Computed values

RhPt2Au in P4/mmm, no. 123 / r2SCAN / 4d orbital population per Rh atom (occupied states): 8.1 / occupied Rh 4d band center relative to the Fermi level: -2.90 eV / 5d orbital population per Pt atom (occupied states): 9.0 / occupied Pt 5d band center relative to the Fermi level: -3.20 eV / 5d orbital population per Au atom (occupied states): 9.7 / occupied Au 5d band center relative to the Fermi level: -4.31 eV
Zr6PtAl2 in P-62m, no. 189 / r2SCAN / 4d orbital population per Zr atom (occupied states): 3.0 / occupied Zr 4d band center relative to the Fermi level: -1.49 eV / 5d orbital population per Pt atom (occupied states): 8.8 / occupied Pt 5d band center relative to the Fermi level: -4.39 eV / 3p orbital population per Al atom (occupied states): 2.4 / occupied Al 3p band center relative to the Fermi level: -1.92 eV